First-principles data

SOGGA gives tetragonal ZnCaBa [P4/mmm, no. 123] (remark: doubtful: it includes the strain energy of another functional's geometry) a formation energy of -0.07 eV/atom.
r2SCAN meta-GGA gives Rh2BiSb [P-6m2] a field gradient Vzz (Rh) of -3.77 ×10²¹ V/m², a field gradient's asymmetry (Rh) of 0.00, a field gradient Vzz (Bi) of 24.3 ×10²¹ V/m², a field gradient's asymmetry (Bi) of 0.00, a quadrupole coupling size (Bi) of 248 MHz and a highest NQR line (Bi) of 41.3 MHz.